Computed values

At the r²SCAN level, WPd2Ag [#123] (-0.75% biaxial strain in the (001) plane) shows a DOS within ~0.2 eV of E_F of 0.474 states/eV per atom, a mean Fermi velocity ⟨v_F⟩ of 5.671 10⁵ m/s, a strain energy of 1.879 meV/atom and a ⟨σ_∥⟩ (tension positive) of -2.139 GPa. According to LDA, hexagonal close-packed elemental manganese has a DOS within ~0.2 eV of E_F of 1.306 states/eV per atom and a mean Fermi velocity ⟨v_F⟩ of 3.349 10⁵ m/s. According to GGA-PBEsol, the (0 1 0) facet of Mn2Fe5 [#2] (10.6 Å film) has a DOS within ~0.2 eV of E_F of 1.216 states/eV per atom, a degree of spin polarisation around E_F of 29.66 % and a largest atomic spin magnetic moment of 3.261 Bohr magnetons. According to LDA, La2CuN3 [#71] has a DOS within ~0.2 eV of E_F of 0.722 states/eV per atom and a largest atomic spin magnetic moment of 0.000 Bohr magnetons. According to optPBE-vdW, ScNbCo4 [#216] has a DOS within ~0.2 eV of E_F of 1.330 states/eV per atom. At the GGA-PBEsol level, trinickel nitride (Ni3N) [#182] shows a DOS within ~0.2 eV of E_F of 0.597 states/eV per atom. At the GGA-PBEsol level, MoPd3 [R-3m] shows a DOS within ~0.2 eV of E_F of 1.004 states/eV per atom and a mean Fermi velocity ⟨v_F⟩ of 4.009 10⁵ m/s. At the r²SCAN level, In2Te [#42] (+3.6% shear strain between [100] and [010]) shows a DOS within ~0.2 eV of E_F of 0.286 states/eV per atom, a mean Fermi velocity ⟨v_F⟩ of 7.060 10⁵ m/s, a strain energy of 2.917 meV/atom and a shear stress τ of 0.778 GPa. At the r²SCAN level, Cu2Ge [#129] shows a DOS within ~0.2 eV of E_F of 0.331 states/eV per atom. At the r²SCAN level, RuPtAl2 [#123] shows a DOS within ~0.2 eV of E_F of 0.151 states/eV per atom, a mean Fermi velocity ⟨v_F⟩ of 8.459 10⁵ m/s, a free-carrier plasma energy averaged over all directions of 4.955 eV, a Drude ħω_p (ab-plane component) of 4.823 eV, a Drude plasma energy ħω_p along the c axis of 5.207 eV and a bulk resistivity × MFP, directional mean of 20.31 10⁻¹⁶ Ω m². According to GGA-PBEsol, NbCrCo [Imma] (at 3 GPa) has a DOS within ~0.2 eV of E_F of 1.345 states/eV per atom. At the r2SCAN-L level, TiZr2Si2 [#127] shows a DOS within ~0.2 eV of E_F of 0.983 states/eV per atom. According to r²SCAN, TiNb2Sn [P42/mmc] has a DOS within ~0.2 eV of E_F of 1.472 states/eV per atom. According to r²SCAN, a (11-20) film of Zr2InN (about 10 Å thick (on the ordered crystal's own axes), with Ga for the outermost In) has a DOS within ~0.2 eV of E_F of 0.453 states/eV per atom. According to BEEF-vdW, ZrVMo [#74] has a DOS within ~0.2 eV of E_F of 1.141 states/eV per atom. At the r²SCAN level, TiPtAuLi [#119] shows a DOS within ~0.2 eV of E_F of 0.634 states/eV per atom, a mean Fermi velocity ⟨v_F⟩ of 5.353 10⁵ m/s, a free-carrier plasma energy averaged over all directions of 5.688 eV, a Drude ħω_p (ab-plane component) of 5.691 eV, a Drude plasma energy ħω_p along the c axis of 5.681 eV and a bulk resistivity × MFP, directional mean of 8.374 10⁻¹⁶ Ω m². At the HSE06 level, ordered ScSi1.5Ge0.5 [#166] (on the lattice of Sc2Al3Ge) (remark: doubtful) shows a DOS within ~0.2 eV of E_F of 0.869 states/eV per atom. At the vdW-DF2 level, the (1 0 0) facet of HfCu4Zn4 [#139] (16.8 Å film) shows a DOS within ~0.2 eV of E_F of 0.380 states/eV per atom. At the GGA-PBEsol level, Ru2Al3 [#139] (-2% uniaxial strain along [100]) shows a DOS within ~0.2 eV of E_F of 0.298 states/eV per atom, a strain energy of 4.748 meV/atom and a uniaxial stress σ (positive in tension) of -5.616 GPa. At the optB88-vdW level, Hf2AgCu [#123] shows a DOS within ~0.2 eV of E_F of 1.082 states/eV per atom and a mean Fermi velocity ⟨v_F⟩ of 3.999 10⁵ m/s. At the r2SCAN+rVV10 level, the (100) surface of VPd7 [I4/mmm] (9.7 Å film) (remark: doubtful) shows a DOS within ~0.2 eV of E_F of 0.894 states/eV per atom, a degree of spin polarisation around E_F of 9.99 % and a largest atomic spin magnetic moment of 1.895 Bohr magnetons. At the LAK level, HfNbMo3 [R3m] (on the lattice of TaNbMo3) shows a DOS within ~0.2 eV of E_F of 0.724 states/eV per atom. According to LDA, the (11-20) facet of Y2SiSe [#166] (12.1 Å film) has a DOS within ~0.2 eV of E_F of 0.404 states/eV per atom. According to r²SCAN, IrNi5 [#12] (-1.6% uniaxial strain along [001]) has a DOS within ~0.2 eV of E_F of 1.120 states/eV per atom, a degree of spin polarisation around E_F of -66.07 % and a largest atomic spin magnetic moment of 0.867 Bohr magnetons. At the vdW-DF-cx level, ScRhNiHg [#216] shows a DOS within ~0.2 eV of E_F of 0.620 states/eV per atom and a mean Fermi velocity ⟨v_F⟩ of 3.389 10⁵ m/s. At the GGA-PBEsol level, UNiBi2 [#129] (remark: not the ground state) shows a DOS within ~0.2 eV of E_F of 2.250 states/eV per atom, a degree of spin polarisation around E_F of 79.77 % and a largest atomic spin magnetic moment of 1.784 Bohr magnetons. According to optB88-vdW, AlB3Sb3As [#6] has a DOS within ~0.2 eV of E_F of 0.060 states/eV per atom. According to r2SCAN+rVV10, CoBiSe [Pmn21] has a DOS within ~0.2 eV of E_F of 0.310 states/eV per atom. At the r2SCAN+rVV10+SOC level, TiTe2 [P63/mmc] shows a DOS within ~0.2 eV of E_F of 0.576 states/eV per atom. According to LDA+SOC, AgZrPd2 [#123] (on the lattice of MgZrPd2) has a DOS within ~0.2 eV of E_F of 0.687 states/eV per atom and a mean Fermi velocity ⟨v_F⟩ of 3.963 10⁵ m/s. At the optB88-vdW level, Pt2Se3 [#166] (-3% biaxial strain in the (0001) plane) shows a DOS within ~0.2 eV of E_F of 0.248 states/eV per atom. At the r2SCAN+SOC level, Sc2ZrAgCu2Al3 [Amm2] shows a DOS within ~0.2 eV of E_F of 0.611 states/eV per atom.